| Crystal | Symmetry | Case | Functional | Result |
|---|---|---|---|---|
| WMoCSi | P3m1 | - | r²SCAN | lowest optical phonon frequency at Γ (imaginary shown as negative) 168.5 1/cm; ab-plane electron-phonon resistivity at 300 K 31.82 μΩ·cm; ρc (phonon-limited, 300 K) 14.97 μΩ·cm; electron-phonon coupling parameter 0.339; electronic mean free path ℓ at 300 K 7.380 nm |
| ZrAl3 | Pm-3m | on the lattice of ZrIr3 | PET-OMAD-S (machine-learned potential) | lowest optical phonon frequency at Γ (imaginary shown as negative) 246.2 1/cm |
| GePbC2 | P-4m2 | - | PET-MAD-S 1.6+D3(BJ) (machine-learned potential) | lowest optical phonon frequency at Γ (imaginary shown as negative) 137.2 1/cm; lattice thermal conductivity at 300 K, averaged over x, y and z 78.56 W/mK; κph(300 K) perpendicular to the c axis 89.99 W/mK; lattice thermal conductivity in the c direction at 300 K 55.71 W/mK; average lattice thermal conductivity of the isotopically pure crystal at 300 K 99.30 W/mK |
| TaTiMo2 | P2/m | - | PBEsol | lowest optical phonon frequency at Γ (imaginary shown as negative) 139.3 1/cm; electron-phonon coupling parameter 0.807; electronic mean free path ℓ at 300 K 3.782 nm |
| NbRuGa2 | I-4m2 | on the lattice of NbRuAl2 | PET-OMat-S (machine-learned potential) | lowest optical phonon frequency at Γ (imaginary shown as negative) 108.1 1/cm |
| GaAl2P2As | I-4m2 | - | PBEsol | lowest optical phonon frequency at Γ (imaginary shown as negative) 90.62 1/cm; average high-frequency dielectric constant 9.565; lattice thermal conductivity at 300 K, averaged over x, y and z 37.52 W/mK; κph(300 K) perpendicular to the c axis 42.15 W/mK; average lattice thermal conductivity of the isotopically pure crystal at 300 K 38.27 W/mK; n∞ (orientational average) 3.093 |
| zinc-blende SiGe | - | -2.4% biaxial strain in the (001) plane | GFN1-xTB (tight binding) | lowest optical phonon frequency at Γ (imaginary shown as negative) 345.6 1/cm |
| NaNCO | R3m | +1.5% biaxial strain in the (0001) plane | PBEsol | lowest optical phonon frequency at Γ (imaginary shown as negative) 109.9 1/cm |
| NbAs | P63/mmc | - | PBEsol | lowest optical phonon frequency at Γ (imaginary shown as negative) 156.1 1/cm |
| InGaAl2P4 | R3m | -3% biaxial strain in the (0001) plane | PET-OMAD-S (machine-learned potential) | lowest optical phonon frequency at Γ (imaginary shown as negative) 47.57 1/cm |
| GaB2N2P | P3m1 | - | PBEsol | lowest optical phonon frequency at Γ (imaginary shown as negative) 144.5 1/cm |
| ScBiTi2O6 | R3 | - | MACE-MPA-0 (machine-learned potential) | lowest optical phonon frequency at Γ (imaginary shown as negative) 80.43 1/cm |